DFT results

EAM (force field) run on Ta2Fe2MoNi intermetallic in C2/m, #12 finished: unit cell volume (Z = 2) = 168.2 Å³, volume per atom = 14.02 Å³
SevenNet-l3i5 (machine-learned potential) run on MgPbS2 in Pmc21 finished: unit cell volume (8 atoms) = 225.2 Å³, volume per atom = 28.14 Å³